DFT results

r2SCAN+rVV10 run on Th3P4-type La3Se4 finished: average Bader charge of La = 1.72 e, average Bader charge of Se = -1.29 e
DFT (PBEsol) run on lithium niobate-type ZnGeO3 finished: volume = 9.6 Å3/atom
r2SCAN meta-GGA run on GdY3O6 (C2), at 600 K finished: lattice thermal conductivity along the a axis = 4.7 W/m-K, lattice thermal conductivity κl in the b direction = 4.9 W/m-K, lattice part of the thermal conductivity along c = 4.8 W/m-K
r2SCAN+U run on FeIrO4 (I41md) finished: phonon mean free path at 50% cumulative lattice thermal conductivity at 300 K (BTE, r2SCAN+U) = 75.6 nm, four-phonon scattering fraction for heat-carrying modes at 300 K from the Boltzmann transport equation with r2SCAN+U = 3.7 %
r2SCAN+rVV10 with HSE06 band edges run on fcc Ag (110)/cubic CdS (110) Schottky contact (remark: this method failed a lab check: a barrier's change between two metals on one substrate) finished: n-type Schottky barrier = 0.55 eV, p-type Schottky barrier = 1.56 eV [experiment: Ag on CdS: Schottky barrier for electrons 0.58 eV (298 K, vacuum-cleaved surface, capacitance intercept)]
r2SCAN meta-GGA run on Ca2Sn3O8 (C2/m) finished: EFG Vzz (Ca) = -1.98 ×10²¹ V/m², asymmetry parameter η of the Ca EFG tensor = 0.05, absolute value of the nuclear quadrupole coupling constant of calcium = 1.96 MHz, highest nuclear quadrupole resonance frequency of calcium = 0.419 MHz
DFT (PBEsol) run on Sc2BC2 (I4/mmm) finished: shear modulus = 77 GPa, Young's modulus of elasticity = 197 GPa
DFT (PBEsol) run on FrOsF6 (R-3), neutral Li interstitial, 24-atom cell finished: total spin moment ms of the cell = 8 Bohr magnetons, largest atomic spin magnetic moment = 1.468 Bohr magnetons
r2SCAN+rVV10 run on Y4AsTe3 (I4/mmm) finished: plasma frequency = 4.52 eV, root mean square (RMS) electron velocity on the Fermi surface = 7.38 ×10⁵ m/s, interconnect figure of merit ρλ = 18.6 ×10⁻¹⁶ Ω m², plasma frequency along the direction where it is lowest = 2.64 eV, Drude plasma energy (maximum over directions) = 5.21 eV, resistivity × MFP along the best axis = 14.2 ×10⁻¹⁶ Ω m²
DFT (PBEsol) run on Nb2VNi (Ama2), +1.6% uniaxial strain along [010] finished: DOS near EF (about ±0.2 eV) = 1.353 states/eV per atom, strain-induced change in total energy = 2.475 meV atom⁻¹, axial stress under uniaxial loading (tensile positive) = 3.246 GPa
r2SCAN+D3(BJ) run on In2Al3GaAs4P2 (Cm) finished: volume = 23.5 Å3/atom
r2SCAN meta-GGA run on PrPd2Si2 (I4/mmm) finished: bulk elastic modulus = 134 GPa
r2SCAN meta-GGA run on Heusler ZrPd2Al finished: lowest optical phonon frequency at Γ (imaginary shown as negative) = 67.64 cm-1
DFT (PBEsol) run on CaMg2Ti2O7 (Imm2), neutral O vacancy (site 4 of 4), 24-atom cell (remark: doubtful: the moment doesn't fit the electron count, so bands are partly filled on this k-mesh) finished: total spin moment ms of the cell = 1.75 Bohr magnetons, largest atomic spin magnetic moment = 0.405 Bohr magnetons
r2SCAN meta-GGA run on Ta12NbO33 (C2), (110) surface, ending in half a plane of O over O and, on the other side, ending in half a plane of O over 2 O and O finished: average surface energy = 0.93 J/m2, mean direction-averaged surface stress (tensile positive) = 3.1 N/m
r2SCAN meta-GGA run on Mg2Co3Ge (P63/mmc) finished: N_3d(EF) of Co in states/(eV·Co atom) = 1.08, N_4s(EF) of Ge in states/(eV·Ge atom) = 0.014, N_4p(EF) of Ge in states/(eV·Ge atom) = 0.37
r2SCAN+rVV10 shifted to the HSE06 gap run on TlGa2UBr8 (P2/m) finished: computed absorption onset relative to the band gap = 0.02 eV, photon energy at which the direct absorption coefficient reaches 10 μm⁻¹ = 1.11 eV, absorption coefficient at 589 nm from direct transitions = 7.7 per μm, ideal solar cell efficiency for a 0.5 μm thick absorber with direct absorption only = 26.1 %
r2SCAN meta-GGA run on CaLaPt4Sn2 (P-6m2) finished: CIE 1976 lightness = 73, a* (CIELAB colour) = 4, yellowness (b*) = 7, C*ab = 8
r2SCAN+U and HSE06 run on Zn2FeSbO6 (R3) (remark: signs depend on the cell's orientation) finished: piezoelectric tensor component e11 = -0.01 C/m2, piezoelectric tensor component e14 = -0.07 C/m2, piezoelectric tensor component e15 = -0.21 C/m2, piezoelectric tensor component e22 = 0.13 C/m2, piezoelectric tensor component e31 = -0.41 C/m2, piezoelectric tensor component e33 = 0.63 C/m2
r2SCAN+rVV10 run on cubic K2ReBr6 finished: EFG Vzz (K) = 0.006 ×10²¹ V/m², asymmetry parameter η of the K EFG tensor = 0.00, absolute value of the nuclear quadrupole coupling constant of potassium = 0.0083 MHz, highest nuclear quadrupole resonance frequency of potassium = 0.0041 MHz, EFG Vzz (Br) = 30.4 ×10²¹ V/m², asymmetry parameter η of the Br EFG tensor = 0.01
PET-MAD-S 1.6 (machine-learned potential) run on Ca3LaRh4Sn8 (Cm), at 3 GPa finished: volume = 21.6 Å3/atom
r2SCAN+rVV10 shifted to the HSE06 gap run on Nd3S2Cl5 (P21/c) (remark: 4f levels left out) finished: photon energy at which the direct absorption coefficient reaches 1 μm⁻¹ = 4.19 eV, computed absorption onset relative to the band gap = 0.00 eV, photon energy at which the direct absorption coefficient reaches 10 μm⁻¹ = 4.50 eV, absorption coefficient at 589 nm from direct transitions = 0.00 per μm, ideal solar cell efficiency for a 0.5 μm thick absorber with direct absorption only = 0.0 %
HSE06 hybrid DFT run on cubic CaFeO3 finished: magnetic moment per atom = 0.80 μB/atom
r2SCAN meta-GGA run on Ba3Th2PuN6 (C2/m) finished: computed band gap Eg = 0.00 eV